DFT results

DFT (r2SCAN) predicts that Sc3IrGa3Ge2 (space group P-62m, no. 189) has a bulk modulus of 113 GPa.